| compound | symmetry | case | theory | remark | result |
|---|---|---|---|---|---|
| orthorhombic V3CrMn | #63 | - | r²SCAN | - | V 3d contribution to N(EF) in states per eV per V atom 0.57; Cr 3d contribution to N(EF) in states per eV per Cr atom 0.46; Mn 3d contribution to N(EF) in states per eV per Mn atom 0.33 |
| Cu6ZnGa | P-6m2 | - | r²SCAN | - | TCR at 300 K 0.36 % per K; electrical resistivity at 77 K 0.71 μΩ cm; lowest 8 nm nanowire resistivity among the three axes at 300 K 11 μΩ cm; current-weighted electron mean free path at 300 K 21 nm; Drude lifetime τD at T = 300 K 18 fs; κe (Wiedemann–Franz, 300 K) 160 W/(m·K) |
| monoclinic K2Ce2TiS6 | #12 | - | r2SCAN+rVV10 | - | volume per atom 27.4 Å³/atom |
| SrAg2SiSe2S2 | C2 | holes | HSE06 + SOC | - | 900 K Seebeck coefficient when doped to 1e+18 carriers per cubic centimeter 521 μV/K; 900 K Seebeck coefficient when doped to 1e+19 carriers per cubic centimeter 325 μV/K; 900 K Seebeck coefficient when doped to 1e+20 carriers per cubic centimeter 147 μV/K |
| orthorhombic EuSi | #63 | - | r²SCAN | - | average interband contribution to Im(ε) in the 800–2500 nm range 14 |
| monoclinic SrMgB2O5 | #14 | - | r²SCAN | - | electron effective mass along a direction 6° from [100] 0.40 m0; me* at 6° from the ab-plane normal 0.55 m0; me* along b 0.62 m0 |
| tetragonal Sr2FeCrAsO3 | #129 | - | r²SCAN | - | formation enthalpy -2.15 eV per atom |
| non-crystalline Si22.4Y7.8P3.7O66 | - | - | r2SCAN+rVV10 | a learned potential made the glass | electronic contribution to the dielectric constant 2.49; zero-frequency dielectric constant 6.43 |
| tetragonal ScAuCu | #123 | - | HISS | - | DOS within ~0.4 eV of EF 0.261 states/eV per atom |
| orthorhombic Sc6Co2Ru | #71 | - | r²SCAN | - | shortest Co–Co bond length 2.11 Å; distance between the nearest scandium and cobalt atoms 2.52 Å; distance between the nearest scandium and ruthenium atoms 2.65 Å |
| Fe3Ga2 | R-3m | - | r²SCAN | - | mass per unit volume 7.44 g/cm^3 |
| cubic K4GeSe4 | #218 | K_{i}, defect formation energy minimized over growth conditions | r2SCAN+rVV10 with HSE06 band edges | - | formation energy at the VBM for charge state +1 -0.40 eV |
| monoclinic MnFeSi2O6 | #15 | - | r2SCAN+U shifted to the HSE06 gap | - | direct optical absorption onset E_onset at 1 μm⁻¹ 4.35 eV; calculated absorption edge offset above Eg 0.60 eV; direct optical absorption onset E_onset at 10 μm⁻¹ 6.09 eV; 589 nm absorption coefficient due to k-conserving transitions 0.00 per μm; maximum theoretical PV efficiency for a 0.5-micrometer-thick absorber (direct absorption only) 0.0 % |
| rhombohedral Ag4Sb3S8 | #166 | - | r²SCAN | - | ε2^inter(3 eV) 8.4; ε2^inter(5 eV) 10 |
| orthorhombic PbSn2Se2S | #42 | - | r2SCAN+rVV10 | - | E(VB) − E(VB−1) 0.48 eV |
| zircon-type ThGeO4 | - | (110) surface plane, terminated by 2 O, with ThGe beneath, from the bulk band edges | r²SCAN | - | surface electron affinity χ 3.07 eV |